| formula | space group | theory | result |
|---|---|---|---|
| Zr2NiAl3 | R-3m | r2SCAN | average Bader charge of Zr 1.11 e; average Bader charge of Ni -1.99 e; average Bader charge of Al -0.07 e |
| Np(BH₄)₄ | P4₂/nmc | r²SCAN+rVV10 | average Bader charge of Np 2.15 e; average Bader charge of B 1.78 e; average Bader charge of H -0.58 e |
| La₂Ni₁₅Ag₂ | R-3m | r2SCAN | average Bader charge of La 1.50 e; average Bader charge of Ni -0.19 e; average Bader charge of Ag -0.11 e |
| La₂IrPd₃Sn₄ | P-4m2 | r2SCAN | average Bader charge of La 1.62 e; average Bader charge of Ir -1.23 e; average Bader charge of Pd -0.94 e; average Bader charge of Sn 0.20 e |